DFT results

NaMnSb (space group P4/nmm) was studied in r2SCAN, where its bulk over shear modulus equals 1.55, its longitudinal sound speed equals 3.66 km/s, its transverse sound speed equals 2.15 km/s, its mean sound speed equals 2.39 km/s, its Debye temperature equals 244 K and its minimum lattice thermal conductivity equals 0.52 W/(m K). Within r2SCAN, Sr2PtAg (space group P2_1/m) (remark: metallic, and in good metals electrons carry most of the heat) is found to have a bulk over shear modulus of 2.04, a longitudinal sound speed of 3.19 km/s, a transverse sound speed of 1.74 km/s, a mean sound speed of 1.94 km/s, a Debye temperature of 189 K and a minimum lattice thermal conductivity of 0.40 W/(m K). Within r2SCAN, YMgO (space group Cmce) (remark: metallic, and in good metals electrons carry most of the heat) is found to have a bulk over shear modulus of 2.63, a longitudinal sound speed of 5.09 km/s, a transverse sound speed of 2.56 km/s, a mean sound speed of 2.87 km/s, a Debye temperature of 309 K and a minimum lattice thermal conductivity of 0.75 W/(m K). Hf2CrFe3 (space group R-3m) was studied in r2SCAN (remark: metallic, and in good metals electrons carry most of the heat), where its bulk over shear modulus equals 1.85, its longitudinal sound speed equals 4.76 km/s, its transverse sound speed equals 2.67 km/s, its mean sound speed equals 2.97 km/s, its Debye temperature equals 363 K and its minimum lattice thermal conductivity equals 0.94 W/(m K). DyFe6Ga6 (space group Immm) was studied in r2SCAN (remark: metallic, and in good metals electrons carry most of the heat), where its bulk over shear modulus equals 1.76, its longitudinal sound speed equals 5.20 km/s, its transverse sound speed equals 2.96 km/s, its mean sound speed equals 3.29 km/s, its Debye temperature equals 404 K and its minimum lattice thermal conductivity equals 1.1 W/(m K). Within r2SCAN+rVV10, C3H10Mn2N2Se2 (space group Cmc21) is found to have a bulk over shear modulus of 2.95, a longitudinal sound speed of 3.80 km/s, a transverse sound speed of 1.83 km/s, a mean sound speed of 2.06 km/s, a Debye temperature of 272 K and a minimum lattice thermal conductivity of 0.82 W/(m K). C7H5NO5 (space group P-1) was studied in r2SCAN+rVV10, where its bulk over shear modulus equals 2.31, its longitudinal sound speed equals 4.06 km/s, its transverse sound speed equals 2.13 km/s, its mean sound speed equals 2.38 km/s, its Debye temperature equals 335 K and its minimum lattice thermal conductivity equals 1.0 W/(m K). C28H28Cl2Sn2 (space group P-1) was studied in r2SCAN+rVV10, where its bulk over shear modulus equals 2.71, its longitudinal sound speed equals 2.87 km/s, its transverse sound speed equals 1.43 km/s, its mean sound speed equals 1.60 km/s, its Debye temperature equals 217 K and its minimum lattice thermal conductivity equals 0.66 W/(m K).